First-principles data

With DFT (r2SCAN), we obtain for Sc4PdZnAl2 in R-3m an unscreened free-electron (Drude) plasma energy of 3.26 eV, a minimum Drude plasma frequency over polarization directions of 3.20 eV, an energy of the lowest plasmon mode of 13.71 eV, a solar-weighted absorptance of an optically thick sample of 48 %, a T_vis of a 10 nm film of 30 % and a width of the hyperbolic region of 0.00 eV.

Calculations on Pt6CuSn in P4/mmm with DFT (r2SCAN) yield an unscreened free-electron (Drude) plasma energy of 4.96 eV, an energy of the lowest plasmon mode of 23.32 eV, a plasmonic FOM (−Re ε/Im ε) at 633 nm of 0.23, a solar-weighted absorptance of an optically thick sample of 35 %, a T_vis of a 10 nm film of 15 % and a width of the hyperbolic region of 0.00 eV.

With DFT (r2SCAN), we obtain for YSc2SiC in P4/mmm an unscreened free-electron (Drude) plasma energy of 3.11 eV, an energy of the lowest plasmon mode of 0.62 eV, an interband transition threshold of 0.65 eV, a width of the transparent region above the plasmon frequency of 0.03 eV, a solar-weighted absorptance of an optically thick sample of 55 % and a T_vis of a 10 nm film of 30 %.

With DFT (r2SCAN), we obtain for MoPt5 in Cmmm an unscreened free-electron (Drude) plasma energy of 4.75 eV, a minimum Drude plasma frequency over polarization directions of 3.66 eV, a plasmonic FOM (−Re ε/Im ε) at 633 nm of 0.32, a solar-weighted absorptance of an optically thick sample of 29 %, a T_vis of a 10 nm film of 10 % and a width of the hyperbolic region of 0.00 eV.

With DFT (r2SCAN), we obtain for La3Rh2CuIn3 in P-62m an unscreened free-electron (Drude) plasma energy of 3.55 eV, a minimum Drude plasma frequency over polarization directions of 2.52 eV, an energy of the lowest plasmon mode of 12.20 eV, a plasmonic FOM (−Re ε/Im ε) at 633 nm of 0.13, a solar-weighted absorptance of an optically thick sample of 41 % and a T_vis of a 10 nm film of 24 %.

With DFT (r2SCAN), we obtain for SrLa2Zn6 in P6/mmm an unscreened free-electron (Drude) plasma energy of 3.54 eV, a minimum Drude plasma frequency over polarization directions of 3.12 eV, an energy of the lowest plasmon mode of 11.14 eV, a plasmonic FOM (−Re ε/Im ε) at 633 nm of 0.78, a solar-weighted absorptance of an optically thick sample of 34 % and a T_vis of a 10 nm film of 36 %.

Calculations on Y3Mg3CuAg2 in P-62m with DFT (r2SCAN) yield an unscreened free-electron (Drude) plasma energy of 3.84 eV, a minimum Drude plasma frequency over polarization directions of 3.23 eV, an energy of the lowest plasmon mode of 11.59 eV, a plasmonic FOM (−Re ε/Im ε) at 633 nm of 0.76, a solar-weighted absorptance of an optically thick sample of 33 % and a T_vis of a 10 nm film of 33 %.

Calculations on V6SnAs in Pm-3 with DFT (r2SCAN) yield an unscreened free-electron (Drude) plasma energy of 3.07 eV, an energy of the lowest plasmon mode of 20.19 eV, a plasmonic FOM (−Re ε/Im ε) at 633 nm of 0.11, a solar-weighted absorptance of an optically thick sample of 38 %, a T_vis of a 10 nm film of 16 % and an average interband ε₂ between 800 and 2500 nm of 47.

With DFT (r2SCAN), we obtain for Pd8Cu2Se in Immm an unscreened free-electron (Drude) plasma energy of 3.70 eV, a minimum Drude plasma frequency over polarization directions of 3.45 eV, a plasmonic FOM (−Re ε/Im ε) at 633 nm of 0.34, a solar-weighted absorptance of an optically thick sample of 35 %, a T_vis of a 10 nm film of 25 % and a width of the hyperbolic region of 0.00 eV.

Calculations on Ca2Ga3Al2 in C2/m with DFT (r2SCAN) yield an unscreened free-electron (Drude) plasma energy of 4.53 eV, a minimum Drude plasma frequency over polarization directions of 3.05 eV, an energy of the lowest plasmon mode of 13.06 eV, a plasmonic FOM (−Re ε/Im ε) at 633 nm of 0.02, a solar-weighted absorptance of an optically thick sample of 38 % and a T_vis of a 10 nm film of 17 %.

With DFT (r2SCAN), we obtain for Sr2Rh4GaAs3 in P-4m2 an unscreened free-electron (Drude) plasma energy of 3.52 eV, a minimum Drude plasma frequency over polarization directions of 2.80 eV, an energy of the lowest plasmon mode of 14.41 eV, a plasmonic FOM (−Re ε/Im ε) at 633 nm of 0.28, a solar-weighted absorptance of an optically thick sample of 41 % and a T_vis of a 10 nm film of 34 %.

Calculations on Ca7Bi3N2 in Cmmm with r²SCAN+rVV10 yield an unscreened free-electron (Drude) plasma energy of 2.03 eV, a minimum Drude plasma frequency over polarization directions of 1.51 eV, an energy of the lowest plasmon mode of 0.96 eV, a width of the transparent region above the plasmon frequency of 0.00 eV, a solar-weighted absorptance of an optically thick sample of 70 % and a T_vis of a 10 nm film of 60 %.